Simulation summary

According to r2SCAN, FeCo14Ni [Amm2] has a ΔE$_{hull}$ of 39 meV atom⁻¹, an E$_{coh}$ per atom of 4.71 eV atom⁻¹, an electronic DOS g(E$_{F}$) of 0.59 per eV per atom, an unrenormalised electronic heat capacity coefficient of 22.2 mJ/(mol K²) and a ρ of 9.05 g/cm^3.
At the r²SCAN+rVV10 level, In2Te3 [P-3m1] shows a ΔE$_{hull}$ of 63 meV atom⁻¹, an E$_{coh}$ per atom of 2.92 eV atom⁻¹, an electronic DOS g(E$_{F}$) of 0.37 per eV per atom, an unrenormalised electronic heat capacity coefficient of 4.40 mJ/(mol K²), a ρ of 6.46 g/cm^3 and a ΔH$_{f}$ (incl. SOC) of -0.357 eV atom⁻¹. When In2Te3 (F-43m) is measured, the cohesive energy is 2.72 eV per atom (heats of formation) and the formation enthalpy is -47 kcal/mol (298 K). When In2Te3 (sphalerite, F-43m) is measured, the density is 5.8 g/cm³ (high-temperature form).
At the r2SCAN level, SrRhZnGe$_{2}$ [I$\bar{4}$m2, no. 119] shows a ΔE$_{hull}$ of 87 meV atom⁻¹, an E$_{coh}$ per atom of 3.84 eV atom⁻¹, an electronic DOS g(E$_{F}$) of 0.51 per eV per atom, an unrenormalised electronic heat capacity coefficient of 6.05 mJ/(mol K²) and a ρ of 6.87 g/cm^3.
According to r2SCAN, Zr$_{4}$RuRh$_{3}$ [P4/mmm, no. 123] has a ΔE$_{hull}$ of 59 meV atom⁻¹, an E$_{coh}$ per atom of 6.45 eV atom⁻¹, an electronic DOS g(E$_{F}$) of 0.83 per eV per atom, an unrenormalised electronic heat capacity coefficient of 15.68 mJ/(mol K²) and a ρ of 9.16 g/cm^3.
At the r2SCAN level, NiAsP [P21/c] shows a ΔE$_{hull}$ of 17 meV atom⁻¹, an E$_{coh}$ per atom of 3.98 eV atom⁻¹, an electronic DOS g(E$_{F}$) of 0.29 per eV per atom, an unrenormalised electronic heat capacity coefficient of 2.04 mJ/(mol K²) and a ρ of 6.08 g/cm^3.
According to r2SCAN, La$_{4}$RhGe [C2/c, no. 15] has a ΔE$_{hull}$ of 78 meV atom⁻¹, an E$_{coh}$ per atom of 4.80 eV atom⁻¹, an electronic DOS g(E$_{F}$) of 0.73 per eV per atom, an unrenormalised electronic heat capacity coefficient of 10.32 mJ/(mol K²) and a ρ of 6.89 g/cm^3.
At the r2SCAN level, Ta$_{2}$RuPt [P4/mmm, no. 123] shows a ΔE$_{hull}$ of 49 meV atom⁻¹, an E$_{coh}$ per atom of 7.48 eV atom⁻¹, an electronic DOS g(E$_{F}$) of 0.72 per eV per atom, an unrenormalised electronic heat capacity coefficient of 6.76 mJ/(mol K²), a ρ of 17.17 g/cm^3 and a ΔH$_{f}$ (incl. SOC) of -0.516 eV atom⁻¹.
At the r2SCAN level, Zr$_{2}$Ag$_{2}$GeSiAs$_{2}$ [P$\bar{4}$m2, no. 115] shows a ΔE$_{hull}$ of 104 meV atom⁻¹, an E$_{coh}$ per atom of 4.49 eV atom⁻¹, an electronic DOS g(E$_{F}$) of 0.18 per eV per atom, an unrenormalised electronic heat capacity coefficient of 3.52 mJ/(mol K²) and a ρ of 7.39 g/cm^3.
At the r2SCAN level, Zr$_{3}$Pd$_{4}$As$_{4}$ [Pm, no. 6] shows a ΔE$_{hull}$ of 0.0 meV atom⁻¹, an E$_{coh}$ per atom of 5.02 eV atom⁻¹, an electronic DOS g(E$_{F}$) of 0.11 per eV per atom, an unrenormalised electronic heat capacity coefficient of 2.9 mJ/(mol K²) and a ρ of 8.27 g/cm^3.
According to r2SCAN, V13Fe3 [Amm2] has a ΔE$_{hull}$ of 19 meV atom⁻¹, an E$_{coh}$ per atom of 4.72 eV atom⁻¹, an electronic DOS g(E$_{F}$) of 0.93 per eV per atom, an unrenormalised electronic heat capacity coefficient of 34.9 mJ/(mol K²) and a ρ of 6.79 g/cm^3.
At the r2SCAN level, SrPd$_{3}$Ge [Imma, no. 74] shows a ΔE$_{hull}$ of 54 meV atom⁻¹, an E$_{coh}$ per atom of 4.24 eV atom⁻¹, an electronic DOS g(E$_{F}$) of 0.40 per eV per atom, an unrenormalised electronic heat capacity coefficient of 4.70 mJ/(mol K²) and a ρ of 7.66 g/cm^3.
At the r2SCAN level, MgRhPt$_{2}$ [P4/mmm, no. 123] shows a ΔE$_{hull}$ of 27 meV atom⁻¹, an E$_{coh}$ per atom of 5.14 eV atom⁻¹, an electronic DOS g(E$_{F}$) of 0.67 per eV per atom, an unrenormalised electronic heat capacity coefficient of 6.32 mJ/(mol K²), a ρ of 14.47 g/cm^3 and a ΔH$_{f}$ (incl. SOC) of -0.499 eV atom⁻¹.
According to r2SCAN, ScPd7Ge2 [I4/mmm] has a ΔE$_{hull}$ of 32 meV atom⁻¹, an E$_{coh}$ per atom of 4.70 eV atom⁻¹, an electronic DOS g(E$_{F}$) of 0.30 per eV per atom, an unrenormalised electronic heat capacity coefficient of 7.0 mJ/(mol K²) and a ρ of 9.64 g/cm^3.
At the r2SCAN level, Ca$_{3}$Rh$_{3}$Zn$_{8}$ [Immm, no. 71] shows a ΔE$_{hull}$ of 70 meV atom⁻¹, an E$_{coh}$ per atom of 2.84 eV atom⁻¹, an electronic DOS g(E$_{F}$) of 0.39 per eV per atom, an unrenormalised electronic heat capacity coefficient of 13.0 mJ/(mol K²) and a ρ of 6.31 g/cm^3.
At the r2SCAN level, Ti3Ta4Nb4 [C2/m] shows a ΔE$_{hull}$ of 31 meV atom⁻¹, an E$_{coh}$ per atom of 6.48 eV atom⁻¹, an electronic DOS g(E$_{F}$) of 1.45 per eV per atom, an unrenormalised electronic heat capacity coefficient of 37.7 mJ/(mol K²), a ρ of 10.52 g/cm^3 and a ΔH$_{f}$ (incl. SOC) of 0.024 eV atom⁻¹.
According to r2SCAN, GeP4 [P21/c] has a ΔE$_{hull}$ of 145 meV atom⁻¹, an E$_{coh}$ per atom of 3.35 eV atom⁻¹, an electronic DOS g(E$_{F}$) of 0.19 per eV per atom, an unrenormalised electronic heat capacity coefficient of 2.20 mJ/(mol K²) and a ρ of 3.30 g/cm^3.
According to r2SCAN, Y$_{2}$Sc$_{5}$Ni$_{2}$ [Cmce, no. 64] has a ΔE$_{hull}$ of 75 meV atom⁻¹, an E$_{coh}$ per atom of 4.34 eV atom⁻¹, an electronic DOS g(E$_{F}$) of 0.96 per eV per atom, an unrenormalised electronic heat capacity coefficient of 20.34 mJ/(mol K²) and a ρ of 4.18 g/cm^3.
According to r2SCAN, Sc$_{6}$Si$_{2}$PSe$_{3}$ [C2/m, no. 12] has a ΔE$_{hull}$ of 30 meV atom⁻¹, an E$_{coh}$ per atom of 5.21 eV atom⁻¹, an electronic DOS g(E$_{F}$) of 0.21 per eV per atom, an unrenormalised electronic heat capacity coefficient of 5.9 mJ/(mol K²) and a ρ of 4.05 g/cm^3.
At the r2SCAN level, Ca$_{5}$Ge$_{3}$ [I4/mcm, no. 140] shows a ΔE$_{hull}$ of 1 meV atom⁻¹, an E$_{coh}$ per atom of 3.49 eV atom⁻¹, an electronic DOS g(E$_{F}$) of 0.20 per eV per atom, an unrenormalised electronic heat capacity coefficient of 3.76 mJ/(mol K²) and a ρ of 3.17 g/cm^3. In the lab, it shows a density of 3.16 g/cm³ (Cr5B3 type, single crystal, X-ray density).
According to r2SCAN, Nb$_{5}$IrPt$_{4}$ [P4/mmm, no. 123] has a ΔE$_{hull}$ of 0.0 meV atom⁻¹, an E$_{coh}$ per atom of 6.89 eV atom⁻¹, an electronic DOS g(E$_{F}$) of 0.59 per eV per atom, an unrenormalised electronic heat capacity coefficient of 14.0 mJ/(mol K²), a ρ of 14.82 g/cm^3 and a ΔH$_{f}$ (incl. SOC) of -0.686 eV atom⁻¹.
At the r2SCAN level, YbRe$_{2}$ [P6$_{3}$/mmc, no. 194] shows a ΔE$_{hull}$ of 0.0 meV atom⁻¹, an E$_{coh}$ per atom of 5.82 eV atom⁻¹, an electronic DOS g(E$_{F}$) of 1.16 per eV per atom, an unrenormalised electronic heat capacity coefficient of 8.22 mJ/(mol K²), a ρ of 16.75 g/cm^3 and a ΔH$_{f}$ (incl. SOC) of -0.161 eV atom⁻¹.
At the r2SCAN level, C15 TaBe$_{2}$ shows a ΔE$_{hull}$ of 31 meV atom⁻¹, an E$_{coh}$ per atom of 5.40 eV atom⁻¹, an electronic DOS g(E$_{F}$) of 0.41 per eV per atom, an unrenormalised electronic heat capacity coefficient of 2.91 mJ/(mol K²), a ρ of 9.59 g/cm^3 and a ΔH$_{f}$ (incl. SOC) of -0.222 eV atom⁻¹. In experiments on it, the density is 9.577 g/cm³ (X-ray density).
At the r2SCAN level, Ba2AgAl4Ge3 [P-4m2] shows a ΔE$_{hull}$ of 108 meV atom⁻¹, an E$_{coh}$ per atom of 3.64 eV atom⁻¹, an electronic DOS g(E$_{F}$) of 0.29 per eV per atom, an unrenormalised electronic heat capacity coefficient of 6.8 mJ/(mol K²) and a ρ of 5.13 g/cm^3.
According to r2SCAN, ZrAuIn2 [P4/mmm] has a ΔE$_{hull}$ of 39 meV atom⁻¹, an E$_{coh}$ per atom of 3.93 eV atom⁻¹, an electronic DOS g(E$_{F}$) of 0.39 per eV per atom, an unrenormalised electronic heat capacity coefficient of 3.72 mJ/(mol K²), a ρ of 10.45 g/cm^3 and a ΔH$_{f}$ (incl. SOC) of -0.459 eV atom⁻¹.